HSE06 hybrid DFT gives Pt$_{2}$Pb$_{3}$ in P$\bar{3}$m1 a cell volume V of 120.8 Å³, a number of formula units Z of 1 and a volume per atom of 24.15 Å³.

r2SCAN meta-GGA predicts that RuSi$_{2}$O$_{6}$ in P2$_{1}$ has a cell volume V of 448.9 Å³ and a number of atoms in the cell of 36.

r2SCAN meta-GGA predicts that Ca$_{3}$CuSn$_{2}$ in P4/mmm has a cell volume V (Z = 1) of 155.6 Å³.

r2SCAN meta-GGA gives HfZr2Zn6 in P6/mmm a cell volume V (Z = 1) of 151.6 Å³.

r2SCAN meta-GGA predicts that Sr$_{2}$In$_{3}$N$_{2}$ in I4/mmm has a cell volume V (Z = 2) of 300.4 Å³.

PET-OMAD-S+D3(BJ) (machine-learned potential) predicts that InSc$_{2}$Al$_{3}$N$_{6}$ in Amm2 has a cell volume V of 237.4 Å³ and a number of atoms in the cell of 24.

DFT (PBEsol) predicts that TaVO$_{5}$ in P2$_{1}$/m has a cell volume V (Z = 2) of 179.6 Å³.

r2SCAN meta-GGA gives Be$_{4}$BC$_{2}$N in R$\bar{3}$m a cell volume V (hexagonal axes, Z = 3) of 185.5 Å³.

r2SCAN meta-GGA predicts that La$_{3}$B$_{2}$N$_{3}$ in P2/m has a cell volume V of 126.4 Å³ and a number of atoms in the cell of 8.

DFT-LDA predicts that HfIrPtAu in Pmmm has a cell volume V of 62.99 Å³ and a number of formula units Z of 1.

r2SCAN meta-GGA gives MgLuPd$_{4}$In$_{2}$ in R$\bar{3}$m a cell volume V (hexagonal axes, Z = 3) of 423.1 Å³.

r2SCAN meta-GGA gives MnAl$_{7}$Nb$_{7}$WO$_{32}$ in Pm a cell volume V (Z = 1) of 572.6 Å³.

PET-OMAD-S (machine-learned potential) predicts that YInN2 in P21/m has a cell volume V (Z = 4) of 215.7 Å³.

DFT (PBEsol) gives BeAg2SnSe4 in I-42m, no. 121 a cell volume V of 381.2 Å³, a number of atoms in the cell of 16 and a volume per atom of 23.82 Å³.

DFT (PBEsol) gives BaSr$_{3}$ in Pm$\bar{3}$m a cell volume V (4 atoms) of 216.6 Å³.

r2SCAN meta-GGA gives Ba3P2O2Se6 in P-3m1 a cell volume V (Z = 1) of 365.3 Å³.

MACE-MPA-0 (machine-learned potential) predicts that CdZnTe2 in P3m1 has a cell volume V of 398.7 Å³, a number of formula units Z of 3 and a volume per atom of 33.22 Å³.

DFT (PBEsol) gives PbCdSn2Se4 in P2/m a cell volume V (Z = 1) of 207.1 Å³.

PBE+U gives Cd$_{2}$NiWO$_{6}$ in R$\bar{3}$ a cell volume V (hexagonal axes, 30 atoms) of 360.9 Å³ and a volume per atom of 12.03 Å³.

DFT (PBEsol) gives Cu$_{2}$SnS$_{3}$ in Cc a cell volume V (24 atoms) of 471.5 Å³.

r2SCAN meta-GGA gives Ru4ZnSi3 in P4/mmm a cell volume V (8 atoms) of 100.0 Å³.

r2SCAN meta-GGA gives Pt3Au2 in R-3m a cell volume V (hexagonal axes, Z = 3) of 241.5 Å³ and a volume per atom of 16.10 Å³.

r²SCAN+rVV10 predicts that IrPO$_{4}$ in Cmcm has a cell volume V of 258.5 Å³, a number of atoms in the cell of 24 and a volume per atom of 10.77 Å³.

DFT (PBEsol) gives Ga$_{4}$Al$_{3}$PAs$_{6}$ in R3m a cell volume V (hexagonal axes, Z = 3) of 941.4 Å³.

r2SCAN meta-GGA gives Cu5Ga in C2/m a cell volume V of 142.9 Å³ and a number of formula units Z of 2.

r2SCAN meta-GGA gives Cs2NiAs2 in Cmcm a cell volume V (Z = 4) of 647.4 Å³ and a volume per atom of 32.37 Å³.

DFT (PBE) gives UNi$_{2}$P$_{2}$ in I4/mmm a cell volume V of 142.1 Å³, a number of atoms in the cell of 10 and a volume per atom of 14.21 Å³.

HSE06 hybrid DFT gives LiNbO3-type ZnSnO$_{3}$ a cell volume V (hexagonal axes, 30 atoms) of 338.3 Å³.

r2SCAN meta-GGA predicts that BaSc$_{2}$F$_{8}$ in C2 has a cell volume V of 327.4 Å³, a number of atoms in the cell of 22 and a volume per atom of 14.88 Å³.

r²SCAN+rVV10 gives Na$_{3}$VOS$_{3}$ in Pnma a cell volume V (32 atoms) of 659.2 Å³.

r²SCAN+rVV10 predicts that K$_{4}$La$_{3}$PaS$_{8}$ in R$\bar{3}$m has a cell volume V (hexagonal axes) of 1344 Å³, a number of atoms in the cell of 48 and a volume per atom of 28.01 Å³.

r2SCAN meta-GGA gives SmBN2 in R-3c a cell volume V (hexagonal axes, 72 atoms) of 848.9 Å³ and a volume per atom of 11.79 Å³.